Calculated properties

Calculations on Cd2SiTe4 in I-4 with HSEsol yield a unit cell volume (Z = 2) of 443.0 Å³ and a volume per atom of 31.64 Å³. Calculations on Mo8Ga7MnO32 in Fmm2 with r2SCAN+U yield a unit cell volume of 2041 Å³, a number of atoms in the cell of 192 and a volume per atom of 10.63 Å³. Calculations on zirconium monogermanide in Fm-3m with PBEsol yield a unit cell volume (8 atoms) of 158.6 Å³. Calculations on indium gallium zinc oxide in R3m with MACE-MPA-0 (machine-learned potential) yield a unit cell volume (hexagonal axes, 21 atoms) of 256.4 Å³. Calculations on NiLi2O3 in C2/m with r2SCAN yield a conventional cell volume of 188.9 Å³, a number of formula units Z of 4 and a volume per atom of 7.870 Å³. With r2SCANh, we obtain for LaYW2N6 in Pc a unit cell volume of 249.6 Å³, a number of atoms in the cell of 20 and a volume per atom of 12.48 Å³. Calculations on Al2PdCd in Fm-3m with PET-OMAD-S (machine-learned potential) yield a unit cell volume (Z = 4) of 258.0 Å³. With r2SCAN, we obtain for Rh2ReMoTi2C3 in R3m a cell volume (hexagonal axes) of 312.9 Å³ and a number of atoms in the cell of 27. With vdW-DF3-opt2, we obtain for Zn2CaP2 in P-3m1 a cell volume (5 atoms) of 94.25 Å³ and a volume per atom of 18.85 Å³. Calculations on ZnTlNaS2 in C2/m with PBEsol yield a volume of the unit cell (20 atoms) of 467.5 Å³. With r2SCAN, we obtain for Sn2Zn2ScY in P63/mmc a unit cell volume of 261.5 Å³ and a number of atoms in the cell of 12. With PBEsol, we obtain for Mn4V5C2 in I4/mmm a volume of the unit cell of 231.2 Å³ and a number of formula units Z of 2. With r2SCAN, we obtain for Co5RuAl6 in Cmmm a cell volume V (Z = 2) of 280.3 Å³. Calculations on In3Ga2P3As2 in R3m with PBEsol yield a cell volume (hexagonal axes) of 729.5 Å³, a number of formula units Z of 3 and a volume per atom of 24.32 Å³. Calculations on SrZnGa4 in P6/mmm with r2SCAN+SOC yield a cell volume V (Z = 1) of 123.5 Å³. Calculations on InAg2 in C2/c with SOGGA11 yield a volume of the conventional unit cell (12 atoms) of 243.4 Å³.